When Ta₂Re₄Mo (C2/m) is calculated with HSE12s, the conventional cell volume is 217.0 Å³ and the number of atoms in the cell is 14.
When WRh (P4/mmm) is calculated with r2SCAN+rVV10, the conventional cell volume (2 atoms) is 29.03 Å³ and the volume per atom is 14.51 Å³.
When Al₄HfZr₂C₆ (R3̄m) is calculated with PET-OMAD-S (machine-learned potential), the conventional cell volume (hexagonal axes) is 465.7 Å³, the number of atoms in the cell is 39 and the volume per atom is 11.94 Å³.
When WSb₂O₆ (P1̄) is calculated with r2SCAN, the conventional cell volume (36 atoms) is 513.4 Å³.